At the r²SCAN+U level, Mg₅VO₆ [C2/m] shows a net moment per formula unit of 0.00 μB.
At the PBE+U level, Gd₂GeSi₃ [Pnma] shows a magnetic moment of 0.00 μB per formula unit.
At the r²SCAN+rVV10 level, CsCdAs [P6̄m2] shows a net moment per formula unit of 0.00 μB.
According to TM, ZrMn₂Zn₃ [P4/mmm] (remark: not the ground state) has a magnetic moment of 6.28 μB/formula unit.
At the DFT-LDA level, CoCu₈ [I4/mmm] (remark: other calculations of this phase find no net moment) shows a total magnetization of 1.07 μB per formula unit.
At the r2SCAN meta-GGA level, BaFe₂H₆ [P6/mmm] shows a magnetic moment of 0.00 μB/formula unit.
According to DFT (PBEsol), Cr3Hf4 [I4/mmm] (remark: another spin order may be lower) has a magnetic moment of 1.50 μB per formula unit.
According to r2SCAN meta-GGA, La₂Rh₂Te [P6₃/mmc] has a total spin moment of 0.00 μB/formula unit.
At the HSE06 hybrid DFT level, AgCdGaTe₃ [C222₁] shows a total magnetic moment of 0.00 μB per formula unit.
According to DFT-LDA, CaCu₃Ge₄O₁₂ [Im3̄] has a net magnetic moment of 3.0 μB per formula unit.
According to r2SCAN meta-GGA, CsKBa5Nb8O26 [Imm2] has a net magnetic moment of 0.00 μB/formula unit.
According to r2SCAN meta-GGA, Hf4NiIr3 [I4/mmm] has a magnetic moment of 0.34 μB/formula unit.
At the r²SCAN+rVV10 level, NiScAlS₄ [Imma] shows a total magnetic moment per formula unit of 0.00 μB.
According to r²SCAN+rVV10, Cd4Te2SeS [I-4] has a total magnetic moment per formula unit of 0.00 μB.
According to DFT (PBEsol), MgSi₁₀C₁₀ [P3m1] has a total spin moment of 0.00 μB per formula unit.
According to rev-vdW-DF2+U, PrMnSi [P4/nmm] (remark: other calculations of this phase find no net moment) has a magnetic moment of 4.37 μB/formula unit.